DFT results

crystal & space group & case & method & result \\
\hline
Sr$_{2}$Zn(BO$_{3}$)$_{2}$ & C2/m & - & r²SCAN & electrons per atom (filled shells, Zn 3d) 10; band centre from the valence band top (filled shells, Zn 3d) -4.33 eV; electrons per atom (filled shells, B 2p) 1.0; band centre from the valence band top (filled shells, B 2p) -4.39 eV; electrons per atom (filled shells, O 2p) 5.1; band centre from the valence band top (filled shells, O 2p) -2.69 eV \\
BiPdNd & F$\bar{4}$3m & valence-band holes & HSE & Seebeck coefficient at 300 K (doping 1e+18 per cm³) 408 μV/K; Seebeck coefficient at 300 K (doping 1e+19 per cm³) 217 μV/K; Seebeck coefficient at 300 K (doping 1e+20 per cm³) 71 μV/K \\